MgNi3B (Pm-3m) | PET-OMat | thermal pressure coefficient at room temperature from a machine-learning potential 4.40 MPa/K
Au4Tl3 (R-3m) | PET-OMAD | thermal pressure coefficient at room temperature from a machine-learning potential 4.86 MPa/K
HfTiRe2 (Fm-3m) | PET-OMAD | thermal pressure coefficient at room temperature from a machine-learning potential 4.19 MPa/K
Na2AuBi (Cmcm) | PET-OMAD | thermal pressure coefficient at room temperature from a machine-learning potential 2.71 MPa/K
SrPtP2 (P2/m) | PET-OMAD | thermal pressure coefficient at room temperature from a machine-learning potential 2.17 MPa/K
half-Heusler NbIrSn | PET-OMAD | thermal pressure coefficient at room temperature from a machine-learning potential 3.03 MPa/K
Na3MoRh2As3 (P21/m) | PET-OMAD | thermal pressure coefficient at room temperature from a machine-learning potential 2.33 MPa/K
HfO (P-62m) | PET-OMAD | thermal pressure coefficient at room temperature from a machine-learning potential 5.15 MPa/K